DFT results

NaErCl4 (space group P2/c) | hybrid DFT (HSE06) | largest atomic spin magnetic moment 2.960 μ_B
CaTi2O5 (space group Pbam), hole transport | r2SCAN + SOC | Seebeck coefficient at 900 K and a carrier concentration of 1e+18 cm⁻³ 850 uV/K | Seebeck coefficient at 900 K and a carrier concentration of 1e+19 cm⁻³ 652 uV/K | Seebeck coefficient at 900 K and a carrier concentration of 1e+20 cm⁻³ 454 uV/K | Seebeck coefficient at 900 K and a carrier concentration of 1e+21 cm⁻³ 254 uV/K
β-strontium carbodiimide, electron carriers | HSE06 + SOC | Seebeck coefficient at 300 K and a carrier concentration of 1e+18 cm⁻³ -425 uV/K | Seebeck coefficient at 300 K and a carrier concentration of 1e+19 cm⁻³ -232 uV/K | Seebeck coefficient at 300 K and a carrier concentration of 1e+20 cm⁻³ -79 uV/K
CoSb2S2O4F12 (space group P-1) | r2SCAN+U+rVV10 | stiffness coefficient c44 5.2 GPa | stiffness coefficient c55 10.3 GPa | stiffness coefficient c66 13.2 GPa | stiffness coefficient c14 -4.6 GPa | stiffness coefficient c15 -0.5 GPa | stiffness coefficient c16 -1.5 GPa
Mn2Si (space group Pnma) | DFT (r2SCAN) | volume per atom 12.4 A^3/atom
Ba2Bi2O5 (space group P21/c), oxygen-site vacancy, site 4e at 0.31 0.73 0.96 | hybrid DFT (HSE06) (remark: further charges may be stable) | (2+/0) charge transition level above the VBM 2.02 eV | (2+/0) charge transition level below the CBM 0.99 eV
Ac2GeI2 (space group R-3m) | r2SCAN+rVV10 | E above hull 0.0 meV/atom | cohesive energy Ec 4.39 eV per atom | calculated density 6.29 g/cm3 | formation energy with SOC -1.452 eV per atom
Sr4Ni3AuIn4 (space group Pm) | MACE-MPA-0 (machine-learned potential) | frequency of the lowest Γ-point optical mode (negative values denote imaginary frequencies) 48.41 1/cm
tungsten aluminium boride (WAlB) (space group Cmcm) | optPBE-vdW | volume per atom 11.8 A^3/atom
TlCr3S5 (space group C2/m) | DFT (r2SCAN) | cv at 298 K 0.385 J g⁻¹ K⁻¹
Ca2BiGaO6 (space group P21/c), gallium-site magnesium, in equilibrium with the phases into which the crystal would decompose | r2SCAN with HSE06 band edges (remark: further charges may be stable) | defect formation energy at mid-gap 1.11 eV
Im-3m Na(100) on I4/mmm In(001) | r2SCAN+rVV10 | work of separation per unit area 0.931 J/m^2 | shortest interfacial contact distance 3.17 Å | V_CPD -1.40 eV
La3AlO (space group Pm-3m) | HISS | volume per atom 25.6 A^3/atom
PbRuTeO6 (space group P312), +2% biaxial strain in the (0001) plane | LAK | total magnetic moment per atom 0.22 μ_B/atom
Li2Ni2B (space group P4/mbm) | DFT-PBEsol | calculated density 4.35 g/cm3 | energy above the lowest-energy combination of other phases 43 meV/atom | Fermi-level density of states 0.22 per eV per atom
CsBSe3 (space group Cc) | r2SCAN+rVV10 shifted to the HSE06 gap | E_onset (direct absorption, α = 1/μm) 2.80 eV | calculated optical absorption onset relative to Eg 0.16 eV | E_onset (direct absorption, α = 10/μm) 3.09 eV | direct optical absorption coefficient α at λ = 589 nm 0.00 per μm | maximum theoretical PV efficiency for a 0.5-micrometer-thick absorber (direct absorption only) 6.6 %